| crystal | symmetry | case | functional | result | experiment |
|---|---|---|---|---|---|
| NbZrSi | P4/nmm | - | DFT (r2SCAN) | average interband ε₂ between 800 and 2500 nm 34 | - |
| Re3Si | Pm-3n | - | DFT (r2SCAN) | E_f 0.23 eV/atom | Re3Si (phase not stated): formation enthalpy -0.1366 eV/atom |
| MgZnTe2 | I-42d | electrons | r2SCAN with spin–orbit coupling | thermoelectric power (TEP) at 900 K with doping of 1e+18 per cubic centimetre -462 μV K⁻¹; thermoelectric power (TEP) at 900 K with doping of 1e+19 per cubic centimetre -280 μV K⁻¹; thermoelectric power (TEP) at 900 K with doping of 1e+20 per cubic centimetre -186 μV K⁻¹; thermoelectric power (TEP) at 900 K with doping of 1e+21 per cubic centimetre -135 μV K⁻¹ | - |
| Nb6YCl18 | R-3 | - | r2SCAN+rVV10 shifted to the HSE06 gap | RI at 589 nm (polarization ⊥ c) 2.59; nc(589 nm) 2.60 | - |